Simulation summary

Q: What does r²SCAN give for Ni8GeAs2 [C2/m, no. 12]?
A: The intraband plasma frequency is 3.62 eV, the root-mean-square Fermi velocity is 3.20 ×10⁵ m/s, the interconnect figure of merit ρλ is 12.7 ×10⁻¹⁶ Ω m², the minimum unscreened plasma frequency is 3.00 eV, the Drude plasma energy (maximum over directions) is 4.10 eV and the product of bulk resistivity and mean free path (ρ_0λ) along the optimal axis is 10.2 ×10⁻¹⁶ Ω m².

Task: estimate the r²SCAN result for Cu5Ni4Co [C2/m, no. 12].
Answer: cobalt site moment 2.07 Bohr magnetons

Task: estimate the r2SCAN + spin-orbit coupling result for AuPd2Fe2 [C2/m, no. 12].
Answer: Au orbital moment for magnetization along the b axis 0.037 Bohr magnetons

Q: What does r2SCAN+D3(BJ) give for TaSnSSe3 [P3m1]?
A: The unit-cell edge length a is 3.632 Å, the unit-cell edge length c is 12.31 Å, the crystal density is 6.714 g/cm³, the average nearest-neighbor distance ⟨d_NN⟩ is 2.604 Å, the minimum first-shell coordination distance d_min of Se is 2.628 Å and the d_max from Se to its first coordination shell is 2.661 Å.

Task: estimate the r²SCAN result for GaNi2La4Ge4 [C2/m, no. 12].
Answer: Fermi-level DOS projected onto La 5d orbitals (per eV per La atom) 0.56, Fermi-level DOS projected onto La 4f orbitals (per eV per La atom) 0.078, Fermi-level DOS projected onto Ni 3d orbitals (per eV per Ni atom) 0.52, Fermi-level DOS projected onto Ga 4s orbitals (per eV per Ga atom) 0.041, Fermi-level DOS projected onto Ga 4p orbitals (per eV per Ga atom) 0.38 and Fermi-level DOS projected onto Ge 4s orbitals (per eV per Ge atom) 0.019

Task: estimate the r²SCAN result for Zn2AgMg [P4mm, no. 99].
Answer: Fermi-level DOS projected onto Ag 4d orbitals (per eV per Ag atom) 0.023 and Fermi-level DOS projected onto Zn 3d orbitals (per eV per Zn atom) 0.004

Task: estimate the r2SCAN+rVV10 result for Sn2USrS6 [R3, no. 146].
Answer: hull distance 165 meV/atom, cohesive energy 4.49 eV per atom, crystal density 4.71 g/cm³ and ΔH_f (incl. SOC) -1.171 eV per atom

Q: What does r2SCAN + spin-orbit coupling give for GaKCs2H6 [Fm-3m, no. 225]?
A: The spin splitting of the valence band is 0.00 meV, the valence-band linear Rashba/Dresselhaus spin-splitting coefficient is 0.00 eV Å, the conduction-electron spin splitting is 0.00 meV and the conduction band spin splitting parameter α_c is 0.00 eV Å.

Q: What does DFT-LDA give for RbMgTlF4 [I4mm]?
A: The calculated min. direct gap is 3.973 eV.

Task: estimate the r²SCAN result for Li3CmBi2 [P-3m1, no. 164].
Answer: ΔH_f (incl. SOC) -0.740 eV per atom and DOS(E_F) (with SOC) 0.07 per eV per atom

Q: What does r²SCAN give for Sc6GaP2Se3 [C2/m]?
A: The ρλ product along the least favorable axis is 35.7 ×10⁻¹⁶ Ω m².

Task: estimate the r²SCAN result for the AlIrNiHf (111) surface [F-43m, no. 216] (top layer Hf, then Ir).
Answer: work function 2.9 eV